According to r2SCAN + SOC, SrAgScF6 [P-31c] has a valence-band spin-splitting energy of 0.00 meV, a linear-in-k valence-band spin-splitting parameter of 0.00 eV Å, a conduction-band spin splitting Δ_c of 0.00 meV and a conduction-band spin-splitting coefficient α of 0.00 eV Å.
According to r2SCAN + SOC, Sn3Zn3Cu6Se4S8 [Cm] has a valence-band spin-splitting energy of 1 meV, a linear-in-k valence-band spin-splitting parameter of 0.18 eV Å, a conduction-band spin splitting Δ_c of 13 meV and a conduction-band spin-splitting coefficient α of 0.78 eV Å.